1. La$_2$ZnAs$_4$ (P-4m2): r2SCAN meta-GGA volume of the conventional unit cell 167.7 Å³, number of formula units Z 1, volume per atom 23.96 Å³
2. PdAu (P-6m2): PET-OMat-S (machine-learned potential) volume of the conventional unit cell (2 atoms) 33.28 Å³
3. LiMgRh (F-43m): r2SCAN+rVV10 volume of the conventional unit cell (12 atoms) 212.9 Å³
4. ordered Rb$_2$Sn$_{0.5}$Ge$_{1.5}$SbBi (Cm): r2SCAN meta-GGA volume of the conventional unit cell 875.9 Å³, number of atoms in the cell 24, volume per atom 36.50 Å³